stibnite antimony(III) sulfide (No. 62); LDA; volume of the conventional unit cell: 459.7 Å³; number of atoms in the cell: 20
rutile-type chromium(IV) oxide; revTPSS; volume of the conventional unit cell: 56.94 Å³; number of formula units Z: 2; volume per atom: 9.490 Å³
IrNiSi4 (No. 166); OFR2; volume of the conventional unit cell (hexagonal axes, Z = 3): 255.1 Å³
MoO6Tl2 (No. 15); r²SCAN; volume of the conventional unit cell: 477.7 Å³; number of atoms in the cell: 36
CeGa2Pd2 (No. 129); r²SCAN; volume of the conventional unit cell (10 atoms): 192.6 Å³
Ba4S5Sn (No. 87); r2SCAN+rVV10; volume of the conventional unit cell (Z = 2): 620.8 Å³
SrTa2O6 (Pbcn); HSE06; volume of the conventional unit cell (Z = 4): 486.0 Å³
Co4IrTi (No. 216); rev-vdW-DF2; volume of the conventional unit cell (Z = 4): 286.8 Å³
S3SeVZr (No. 156); r2SCAN+rVV10; volume of the conventional unit cell: 126.8 Å³; number of formula units Z: 1
O5SnW (No. 107); PET-OMAD-S (machine-learned potential); volume of the conventional unit cell: 260.1 Å³; number of formula units Z: 2
orthorhombic LaGaO3 (Pnma); revPBE; volume of the conventional unit cell: 249.8 Å³; number of formula units Z: 4
Cl6FeIr (No. 43); r2SCAN+U+rVV10; volume of the conventional unit cell: 1436 Å³; number of atoms in the cell: 64